Calculated properties

Calculations on monoclinic HfZr2TiO8 (Pm) with PBE yield a conventional cell volume (12 atoms) of 242.9 Å³.